Computed values

r2SCAN gives monoclinic CaMg5Se6 (C2/m) ((100) in-plane biaxial strain of +1%, no out-of-plane cell relaxation) a static permittivity of 19.4. r2SCAN gives cubic Laves phase TiCo2 (for T = 600 K) a median free path (heat carriers) of 5.5 nm, a median speed (heat carriers) of 2.4 km/s and a median lifetime (heat carriers) of 2.6 ps. r2SCAN predicts that triclinic SrRuF6 (P-1) (for T = 300 K) has an isochoric heat capacity of 2.72 MJ/(m³ K). r²SCAN+rVV10 predicts that tetragonal Pa6CCl15 (I4mm) has a net moment of 0.14 μB/atom. r²SCAN+rVV10 predicts that Ac4Ir2S (R-3m) has an energy of formation of -1.13 eV/atom. PBEsol predicts that orthorhombic IrAlO4 (Pmmm) (ordered, space group Pmmm, 50% unlike pairs) has a density of states within about 0.4 eV of the Fermi level of 0.396 states/eV per atom, a spin polarisation near the Fermi level of -2.84 %, a shear modulus (Hill average) of 113.2 GPa, a Young's modulus (Hill average) of 294.7 GPa, a highest zone-centre vibration of the computed cell of 792.4 cm⁻¹ and a largest spin moment on one atom of 0.204 μB. r2SCAN gives orthorhombic Hf3TiIr4 (Imm2) (remark: without LO-TO splitting) a top optical phonon of 242 cm-1. r²SCAN+U predicts that monoclinic HfVO4 (C2/m) has a highest phonon frequency of 1008 cm-1, a highest longitudinal phonon frequency at gamma of 1008 cm-1, a mean phonon frequency of 380 cm-1, a Debye temperature of the mean phonon frequency of 728 K, a widest phonon gap of 86 cm-1 and a zero point energy of 70.6 meV/atom. r2SCAN predicts that hexagonal TcRu (P-6m2) has a states at the Fermi level per eV per atom of its element (Tc 4d) of 0.84 and a states at the Fermi level per eV per atom of its element (Ru 4d) of 0.65. r2SCAN gives Pb2FeMoO6 (I4/m) a net moment of 0.40 μB/atom. r2SCAN gives rhombohedral Sc2(CN2)3 (scandium carbodiimide) (R-3c) (for T = 300 K) a cubic forces at classical thermal displacements percent of harmonic of 15. r2SCAN gives triclinic BaLa2(TeO6)(O2) (P-1) a distance to the next valence band of 0.53 eV.